First-principles data

- BiInSe3 (R3m): PBE+D3(BJ) unit cell volume (hexagonal axes) 399.1 Å³, number of formula units Z 3
- Sn5Mg2Se3Te4 (#44): DFT (PBEsol) volume of the conventional unit cell (28 atoms) 775.4 Å³
- Sc6In4AlGa (#139): vdW-DF-cx volume of the conventional unit cell 494.6 Å³, number of formula units Z 2
- FeLa2TiO6 (#14): DFT (r2SCAN) unit cell volume (Z = 2) 247.7 Å³
- YBiNb2O8 (I-4): DFT (r2SCAN) unit cell volume (Z = 2) 309.3 Å³
- CaFeV(P2O7)2 (#1): r2SCAN+U unit cell volume (Z = 1) 263.6 Å³
- ZnPbAsP (#24): DFT (r2SCAN) volume of the unit cell (16 atoms) 403.7 Å³, volume per atom 25.23 Å³
- RuNiSi2 (#26): PET-OMat-S (machine-learned potential) volume of the conventional unit cell (8 atoms) 103.3 Å³
- NbVSe5 (#5): PET-OMat-S (machine-learned potential) unit cell volume 636.8 Å³, number of atoms in the cell 28
- CoZn2Ge (#194): DFT (r2SCAN) unit cell volume (8 atoms) 109.4 Å³, volume per atom 13.68 Å³
- IrNi8 (#139): DFT (PBEsol) unit cell volume (Z = 2) 195.7 Å³
- t-HfO2: DFT (PBE) conventional cell volume 68.02 Å³, number of formula units Z 2, volume per atom 11.34 Å³
- Ga2PAs (#156): GFN1-xTB (tight binding) volume of the unit cell 92.68 Å³, number of formula units Z 1, volume per atom 23.17 Å³
- Ti63Ga (#42): DFT (r2SCAN) unit cell volume 4416 Å³, number of formula units Z 4
- NiAs-type CoAs: SevenNet-l3i5 (machine-learned potential) cell volume (4 atoms) 55.25 Å³
- K2BaSnI6 (R3): AM05 unit cell volume (hexagonal axes, Z = 3) 1476 Å³